DFT results

formula; space group; theory; result
yttrium silver silicide YAg2Si2; I4/mmm; r²SCAN; volume of the unit cell (Z = 2) 183.6 Å³
gold indium gallium selenide AuInGa4Se8; F-43m; GGA-PBEsol; unit cell volume (Z = 4) 1284 Å³
strontium calcium hafnium oxide Sr3CaHf4O12; Pm; HSE; "cell volume V 268.6 Å³; number of formula units Z 1"
LiBaTeF; P4/nmm; HSE; "cell volume V 197.8 Å³; number of formula units Z 2; volume per atom 24.72 Å³"
half-Heusler LiCdSb; -; r2SCAN+rVV10; unit-cell volume (Z = 4) 293.9 Å³
BiScO3 (bismuth scandium oxide); R3m; GGA-PBEsol; "unit cell volume (hexagonal axes) 216.9 Å³; number of formula units Z 3; volume per atom 14.46 Å³"
zinc lanthanum sulfide Zn2LaS3; P-3m1; DFT-LDA; "conventional cell volume 109.3 Å³; number of formula units Z 1; volume per atom 18.21 Å³"
intermetallic Ni5Au2Sn; I4/mmm; HSE; "cell volume V 212.2 Å³; number of atoms in the cell 16"